{"formula": "CaNbO3", "sg": "Pnma", "xc": "PBEsol+DMFT", "electronic specific-heat coefficient γ [mJ/(mol K²)]": 7.230}
{"formula": "glassy Si25Ge22Te53", "xc": "r²SCAN+rVV10", "remark": "a learned potential made the glass", "lattice vibrational entropy at 300 K [k_B per atom]": 4.87, "ZPE [meV/atom]": 29.7}
{"formula": "NaCl-type SmBi", "xc": "r²SCAN+rVV10", "remark": "4f levels left out", "D(EF) [per eV per atom]": 0.12, "bare Sommerfeld coefficient [mJ/(mol K²)]": 0.56, "D_calc [g/cm^3]": 9.16, "density of states at the Fermi energy including spin-orbit interaction [per eV per atom]": 0.16}
{"formula": "MnAl2Si", "sg": "P63/mmc", "xc": "PBEsol+DMFT", "electronic specific-heat coefficient γ [mJ/(mol K²)]": 5.252}
{"formula": "tetragonal ScTaPd6", "sg": "P4/mmm", "xc": "DFT (r2SCAN)", "distance to the convex hull [meV/atom]": 10, "atomization energy per atom [eV per atom]": 5.26, "D(EF) [per eV per atom]": 0.24, "bare Sommerfeld coefficient [mJ/(mol K²)]": 4.56, "D_calc [g/cm^3]": 11.65, "E_form (SOC) [eV per atom]": -0.687}
{"formula": "hexagonal ErAgGe", "sg": "P-62m", "xc": "DFT (r2SCAN)", "distance to the convex hull [meV/atom]": 0.0, "D(EF) [per eV per atom]": 0.10, "bare Sommerfeld coefficient [mJ/(mol K²)]": 0.69, "D_calc [g/cm^3]": 9.60}
{"formula": "epsilon-Ni3N", "case": "+2.4% isotropic strain within the (10-10) plane", "xc": "PBEsol+DMFT", "electronic specific-heat coefficient γ [mJ/(mol K²)]": 8.936}
{"formula": "Na4Mn3TiS8", "sg": "R-3m", "xc": "DFT (r2SCAN)", "distance to the convex hull [meV/atom]": 14, "atomization energy per atom [eV per atom]": 3.91, "D(EF) [per eV per atom]": 0.24, "bare Sommerfeld coefficient [mJ/(mol K²)]": 9.0, "D_calc [g/cm^3]": 3.13}
{"formula": "cubic Sc3MgS", "sg": "Pm-3m", "xc": "DFT (r2SCAN)", "distance to the convex hull [meV/atom]": 74, "atomization energy per atom [eV per atom]": 4.14, "D(EF) [per eV per atom]": 0.59, "bare Sommerfeld coefficient [mJ/(mol K²)]": 6.90, "D_calc [g/cm^3]": 2.75}
{"formula": "Ca2Pt4ZnSn3", "sg": "P-4m2", "xc": "DFT (r2SCAN)", "distance to the convex hull [meV/atom]": 67, "atomization energy per atom [eV per atom]": 4.60, "D(EF) [per eV per atom]": 0.54, "bare Sommerfeld coefficient [mJ/(mol K²)]": 12.6, "D_calc [g/cm^3]": 10, "E_form (SOC) [eV per atom]": -0.753}
{"formula": "Au7In3 with Al substituted for 7 of the 18 In atoms", "xc": "DFT (r2SCAN)", "remark": "it fails the test of stability", "excess volume relative to the pure elements [%]": -2.28, "ΔHf [eV/atom]": -0.2056, "formation energy relative to competing phases [eV/atom]": 0.0151}
{"formula": "rhombohedral Sc4Pd2ZnAl", "sg": "R-3m", "xc": "DFT (r2SCAN)", "distance to the convex hull [meV/atom]": 37, "atomization energy per atom [eV per atom]": 4.33, "D(EF) [per eV per atom]": 0.61, "bare Sommerfeld coefficient [mJ/(mol K²)]": 11.52, "D_calc [g/cm^3]": 5.45}
{"formula": "AgIn2 with gold occupying 2 out of 8 silver sites and aluminum occupying 2 out of 16 indium sites", "xc": "DFT (r2SCAN)", "remark": "it fails the test of stability", "excess volume relative to the pure elements [%]": -2.94, "ΔHf [eV/atom]": -0.0658, "formation energy relative to competing phases [eV/atom]": 0.066}
{"formula": "orthorhombic Sr2MgP2", "sg": "Cmc21", "xc": "r²SCAN+rVV10", "CV at 50 K [J/(mol K)]": 31.5, "CV at 100 K [J/(mol K)]": 72.5, "CV at 200 K [J/(mol K)]": 106.0, "CV at 298 K [J/(mol K)]": 115.5, "CV at 600 K [J/(mol K)]": 122.5, "CV at 1000 K [J/(mol K)]": 124.0}
{"formula": "rhombohedral Fe2(SeO4)3", "sg": "R-3", "xc": "r²SCAN+U", "CV at 50 K [J/(mol K)]": 56, "CV at 100 K [J/(mol K)]": 139, "CV at 200 K [J/(mol K)]": 246, "CV at 298 K [J/(mol K)]": 306, "CV at 600 K [J/(mol K)]": 382, "CV at 1000 K [J/(mol K)]": 408}
{"formula": "CoTi2S4", "sg": "C2/m", "xc": "PBEsol+DMFT", "electronic specific-heat coefficient γ [mJ/(mol K²)]": 18.599}